Simulation summary

Q: What does DFT-PBEsol give for a Vac_Al (q = 0) center in AlBN₂ [R3m, #160] (supercell of 64 atoms) (remark: doubtful: the moment doesn't fit the electron count, so bands are partly filled on this k-mesh)?
A: The total spin moment per cell is 1.884 μ_B and the largest local magnetic moment (spin contribution) is 0.275 μ_B.

Q: What does vdW-DF-C09 give for a Ba_K center in perovskite VKF₃ [Pm3̄m, #221] (1 of 8 replaced) (remark: not the ground state)?
A: The total spin moment per cell is 25 μ_B and the largest local magnetic moment (spin contribution) is 2.763 μ_B.

Q: What does r2SCAN+D4 give for a neutral Ba vacancy in Cs2BaThS4 [P2/m] (32-atom cell)?
A: The total spin moment per cell is 1.999 μ_B and the largest local magnetic moment (spin contribution) is 0.266 μ_B.

Task: estimate the HSE12s result for Co substituting for Mn (6-fold site) in Mn5NiS8 [I-4m2] (1 in 10).
Answer: total spin moment per cell 14 μ_B and largest local magnetic moment (spin contribution) 4.128 μ_B

Task: estimate the DFT (LDA) result for an As_S center (site 3 of 5) in Zn₇MgS₅Se₃ [Cm, #8] (1 of 10 replaced) (remark: doubtful).
Answer: total spin moment per cell 0.333 μ_B and largest local magnetic moment (spin contribution) 0.159 μ_B

Q: What does DFT-PBEsol give for Zn substituting for Al (13-fold site) in Mn3Al9Si [P63/mmc] (1 in 18) (remark: doubtful: the moment doesn't fit the electron count, so bands are partly filled on this k-mesh)?
A: The total spin moment per cell is 4.003 μ_B and the largest local magnetic moment (spin contribution) is 1.081 μ_B.

Task: estimate the HSE12 result for a neutral Cs vacancy in CsKCdSn [Amm2] (32-atom cell) (remark: doubtful).
Answer: total spin moment per cell 1 μ_B

Task: estimate the DFT-PBEsol result for a Rb_Ba center in TaLaBa₂O₆ [C2/m, #12] (12.5% Rb doping).
Answer: total spin moment per cell 0.996 μ_B and largest local magnetic moment (spin contribution) 0.063 μ_B

Task: estimate the DFT-PBEsol result for an Inᵢ (q = 0) center in Al₅InAs₆ [R3, #146] (supercell of 24 atoms) (remark: doubtful).
Answer: total spin moment per cell 0.169 μ_B and largest local magnetic moment (spin contribution) 0.008 μ_B

Task: estimate the DFT-r2SCAN result for a vanadium dopant on a W site in WO₃ [Pbcn, #60] (1 of 8 replaced) (remark: doubtful).
Answer: total spin moment per cell 0.334 μ_B and largest local magnetic moment (spin contribution) 0.076 μ_B

Q: What does HSE12s give for a La_Ba center (8-fold site) in Mn₂Ba₃S₆ [Fmmm, #69] (1 of 9 replaced)?
A: The total spin moment per cell is 25 μ_B and the largest local magnetic moment (spin contribution) is 4.164 μ_B.

Q: What does DFT-r2SCAN give for a Si_N center (site 3 of 4) in InScY₆N₈ [P2/m, #10] (1 of 16 replaced)?
A: The total spin moment per cell is 1 μ_B and the largest local magnetic moment (spin contribution) is 0.224 μ_B.

Task: estimate the r2SCAN+D3(BJ)-ATM result for a Ca_K center (3-fold site) in NbK₇As₄ [Pmn2₁, #31] (1 of 14 replaced).
Answer: total spin moment per cell 1 μ_B and largest local magnetic moment (spin contribution) 0.185 μ_B

Q: What does DFT-PBEsol give for a Pb_Mn center in NaCl-type MnN (1 of 16 replaced) (remark: not the ground state; doubtful)?
A: The total spin moment per cell is 41.76 μ_B.

Task: estimate the DFT-PBEsol result for a Vac_Hf (q = 0) center in HfCoF₆ [R3̄, #148] (supercell of 32 atoms) (remark: doubtful: the moment doesn't fit the electron count, so bands are partly filled on this k-mesh).
Answer: total spin moment per cell 14.83 μ_B and largest local magnetic moment (spin contribution) 2.872 μ_B

Q: What does DFT-PBEsol give for a S_Br (q = 0) center in Bi₂ScS₄Br [C2/m, #12] (supercell of 48 atoms) (remark: doubtful: it relaxed to a cell whose proportions differ from the given one's by over 8%)?
A: The total spin moment per cell is 1 μ_B and the largest local magnetic moment (spin contribution) is 0.636 μ_B.

Q: What does mBEEF give for a Liᵢ (q = 0) center in NbCoSr₂O₆ [Fm3̄m, #225] (supercell of 40 atoms)?
A: The total spin moment per cell is 15 μ_B and the largest local magnetic moment (spin contribution) is 3.008 μ_B.

Task: estimate the DFT-PBEsol result for a Sc_Ti center in n = 2 Ruddlesden–Popper Ti₂Sr₃O₇ (1 of 8 replaced) (remark: doubtful: the moment doesn't fit the electron count, so bands are partly filled on this k-mesh).
Answer: total spin moment per cell 0.756 μ_B and largest local magnetic moment (spin contribution) 0.072 μ_B

Task: estimate the DFT-r2SCAN result for a Mn_Mo center in Zn₄MoZr [F4̄3m, #216] (1 of 4 replaced) (remark: doubtful).
Answer: total spin moment per cell 3.869 μ_B

Task: estimate the DFT-PBEsol result for a Ba_Rb center (7-fold site) in LiRb₂AsO₄ [P2₁, #4] (1 of 8 replaced) (remark: doubtful: it relaxed to a cell whose proportions differ from the given one's by over 8%).
Answer: total spin moment per cell 1 μ_B and largest local magnetic moment (spin contribution) 0.227 μ_B

Task: estimate the DFT-PBEsol result for a neutral Cu vacancy in Ba2CuF6 [Cmce] (36-atom cell).
Answer: total spin moment per cell 3 μ_B and largest local magnetic moment (spin contribution) 1.034 μ_B

Task: estimate the DFT-HSE06 result for a Nb_Sb center in rhombohedral Sb₂Te₃ (1 of 14 replaced).
Answer: total spin moment per cell 2 μ_B and largest local magnetic moment (spin contribution) 1.446 μ_B

Q: What does DFT-PBEsol give for a Vac_Zn (q = 0) center (site 1 of 3) in ordered Mg₀.₅Zn₀.₅O [Pmm2, #25] (supercell of 32 atoms)?
A: The total spin moment per cell is 2 μ_B and the largest local magnetic moment (spin contribution) is 0.345 μ_B.

Task: estimate the DFT-r2SCAN result for a Fe_Zn center (site 1 of 8) in ZnS [P3m1, #156] (1 of 24 replaced).
Answer: total spin moment per cell 4 μ_B and largest local magnetic moment (spin contribution) 3.400 μ_B